## Ca2 Se1 Te1 [R3̄m], absolute temperature 600 K
r2SCAN+rVV10 results
frequency below which heat is carried in 100 nm grains (50%): 69 cm-1
frequency below which heat is carried in 100 nm grains (90%): 130 cm-1

## Ge4 Hf1 Ni4 Ti2 Zr1 [Pm], [010], [001] shear strain component = +1.12%
HSE06 results
lowest optical phonon at the zone centre (negative if imaginary): 114.0 cm⁻¹

## Bi2 Ho6 Rh1 [P6̄2m]
r2SCAN+rVV10 results
states at the Fermi level per eV per atom of its element (Ho 5d): 0.57
states at the Fermi level per eV per atom of its element (Rh 4d): 0.18
states at the Fermi level per eV per atom of its element (Bi 6s): 0.011
states at the Fermi level per eV per atom of its element (Bi 6p): 0.072

## Al3 As2 P1 [I4̄m2], ε_biax = +1.6% in the (110) plane
HSE06 results
computed band gap: 1.95 eV

## Cs2 O5 Ti2 [C2/m]
r²SCAN results
mean Bader basin volume (Cs): 32.7 Å³
mean Bader basin volume (Ti): 7.8 Å³
mean Bader basin volume (O): 16.1 Å³

## IrNi5 [Amm2], (010) surface, 7.6 Å film
v2-sregTM results
density of states within about 0.2 eV of the Fermi level: 1.254 states/eV per atom
spin polarisation near the Fermi level: -48.37 %
largest spin moment on one atom: 0.879 μB

## sinoite (Si₂N₂O), antisite O on the N sublattice (ON)
r²SCAN results
remark: some electrons of O_N(-3) may be the host's own
metastable transition level above valence band (-2/-3): 5.34 eV

## Th3P4-type La₃Te₄
PBEsol with spin–orbit coupling results
plasma energy: 2.1 eV
root mean square Fermi speed: 0.23 ×10⁶ m/s
coupling weighted logarithmic mean phonon energy: 10 meV
coupling weighted root mean square phonon energy: 11 meV
lambda times mean square phonon energy: 79 meV²
phonon energy below which half of lambda lies: 10 meV